Sr8ZrTi6TeO24 (space group P1) by r2SCANh → cell volume V 502.4 Å³, number of formula units Z 1